1. Ba2RhO3F (P4/nmm): r²SCAN shifted to the HSE06 gap static refractive index n(0) 2.39, high-frequency dielectric constant 5.73, refractive index at 589 nm 2.91, double refraction at long wavelengths 0.439, double refraction for 589 nm light 0.755, direct absorption onset at α = 1 μm⁻¹ 2.17 eV
2. ScMg2Rh (I4/mmm, #139), (001) slab, top layer Mg, then Sc: r2SCAN WF 3.1 eV
3. LaMg3Rh4 (P4/mmm, #123): r2SCAN real part of the relative permittivity at 633 nm -3.4, ε2 at 633 nm 19
4. indium dichloride (Pnna, #52): r²SCAN+rVV10 5s orbital population per In atom (occupied states) 1.4, In 5s-band center vs. VBM (occupied states) -3.05 eV, 5p orbital population per In atom (occupied states) 1.0, 3p orbital population per Cl atom (occupied states) 5.4, Cl 3p-band center vs. VBM (occupied states) -2.74 eV
5. Zr3Ta3Ir2 (Pmm2, #25): HSE06 electronic density of states near the Fermi level (within about 0.2 eV) 0.584 states/eV per atom
6. AlIn5P6 (P31m): HLE16 theoretical energy band gap 1.6 eV
7. YWN3 (Ama2, #40): r2SCAN electron effective mass m* 0.87 m_0
8. Sc8P3OS4 (R-3m, #166): r2SCAN avg. Bader charge (Sc) 1.67 e, avg. Bader charge (P) -1.92 e, avg. Bader charge (O) -1.55 e, avg. Bader charge (S) -1.52 e
9. TaB3 (R-3m): r2SCAN theoretical energy band gap 0.0 eV
10. low-temperature germanium disulphide (Fdd2, #43): r²SCAN+rVV10 electron density-of-states effective mass 3.7 m_0, conduction-band effective DOS at room temperature 1.8e+20 per cm³, energy separation to the next conduction band 0.06 eV, effective hole mass 7.8 m_0, mdh* 9.4 m_0, Nv at room temperature 7.2e+20 per cm³
11. ordered GaSb0.125As0.875 (F-43m, #216): r²SCAN+rVV10 shear modulus μ 45 GPa, Young's modulus 112 GPa
12. C16H11NO3 (P-1, #2): r²SCAN+rVV10 electron effective mass m* 3.40 m_0
13. Ti2Mo5 (C2/m, #12): EAM (force field) Voigt–Reuss–Hill shear modulus 98.64 GPa, VRH Young's modulus 254.8 GPa, isotropic Poisson ratio (VRH) 0.291, isotropic aggregate VP 6.275 km s⁻¹, aggregate shear-wave velocity VS 3.405 km s⁻¹, Debye temperature from elastic constants 448.4 K
14. WNi2Ir (Pmmn, #59): r2SCAN worst-axis resistivity scaling figure of merit ρ0 × λ 19.9 ×10⁻¹⁶ Ω m²
15. HfRe (Pm-3m, #221): PBEsol E_f -0.3 eV/atom
16. Ba5P4 (Cmce, #64), hole carriers: r²SCAN with spin–orbit coupling (remark: The undoped crystal's own electrons and holes change the coefficient by 10 μV/K or more up to 10¹⁸ per cm³ at 900 K, and the second set's often at heavier doping and lower temperature too. Those values hang on the gap, and on giving electrons and holes the same relaxation time. r2SCAN usually makes a gap too narrow. HSE06 gives these bands a gap of 1.52 eV) highest power factor normalised by the relaxation time at room temperature 9.8 ×10¹⁰ W/(m K² s), highest power factor normalised by the relaxation time at 600 K 20 ×10¹⁰ W/(m K² s), highest power factor normalised by the relaxation time at 900 K 23 ×10¹⁰ W/(m K² s)
17. HfSiO4 (I41/amd), N on O's site next to P on Si's site: HSE06 (remark: N_O–P_Si(+5) may not be converged) metastable (+5/+4) CTL above the VBM 1.51 eV, metastable (+5/+4) CTL below the CBM 5.73 eV
18. La5Ni11 (R3m, #160): r2SCAN energy relative to competing phases 29 meV atom⁻¹, density of states at the Fermi level 0.60 per eV per atom
19. Na6CdCl8 (Fm-3m, #225), Ag replacing Cd: r²SCAN with HSE06 band edges (remark: further charges may be stable) number of unpaired electrons (q = +1) 2, number of unpaired electrons (q = 0) 1, number of unpaired electrons (q = -1) 0.00
20. K8Au6O (R-3): r2SCAN theoretical Eg^dir 1.02 eV, theoretical band gap with SOC 0.97 eV
21. Ag2Ga2STe3 (C2, #5), at p = 3 GPa: HSE06 (remark: without LO-TO splitting) highest optical phonon frequency at Γ 346 1/cm
22. Sc3Pd2Zn7 (R-3m, #166): r2SCAN wavelength of the dip in reflectivity 480 nm, reflectivity at the dip wavelength 41 %
23. ScPd6Si4 (P-6m2, #187): r2SCAN interband ε2 at 3 eV 14, interband ε2 at 5 eV 7.8
24. CaPbZn2O2S2 (P3m1, #156): rev-vdW-DF2 hole conductivity effective mass (directional harmonic mean) 0.522 m_0, Voigt–Reuss–Hill shear modulus 31.24 GPa, VRH Young's modulus 81.86 GPa, c11 120.3 GPa, c12 54.44 GPa
25. Rb2CaPaS4 (P2/m, #10): r²SCAN+rVV10 shifted to the HSE06 gap n(589 nm) at 35° from c 2.08, n (E ∥ b, λ = 589 nm) 2.17, refractive index for 589 nm light polarised at an angle of 17° to the a-axis 2.22
26. RbAg2SbS4 (P3_221, #154): optB86b-vdW theoretical Eg^dir 0.68 eV
27. C10H17Cl4N3V (P-1, #2): HSE06 theoretical energy band gap 3.5 eV
28. Ca4In3Al (P4/mmm): r2SCAN free-carrier plasma frequency 5.76 eV, root-mean-square Fermi velocity 9.10 ×10⁵ m/s, ρλ 13.9 ×10⁻¹⁶ Ω m², plasma frequency along the direction where it is lowest 5.42 eV, largest principal value of ωp 5.93 eV, ρλ product along the best axis 13.1 ×10⁻¹⁶ Ω m²
29. HfVO4 (I-4m2): r²SCAN+rVV10 total magnetic moment per atom 0.2 μ_B/atom
30. CsRbUCl6 (P-31c, #163): r²SCAN+U on-site magnetic moment m_U 1.88 μB
31. AcRuCoO6 (P312, #149): HSE06 theoretical energy band gap 0.0 eV
32. ZrZn2 (P6/mmm, #191): r2SCAN absorption cross section per unit volume of a small sphere in water from 400 to 700 nm 18 μm²/μm³, absorption cross section per unit volume of a small sphere in water from 700 to 1350 nm 6.5 μm²/μm³